DFT results

[HSE06 on a learned potential's paths] hexagonal Li2O2 [P63/mmc], Li migration by the interstitial mechanism, charge: 1, path: the easiest: Em = 0.33 eV